Calculated properties

r2SCAN+rVV10 run on amorphous C44Si36H20 at 2.317 g/cm³ (remark: a learned potential made the glass) finished: system pressure = -5.6 GPa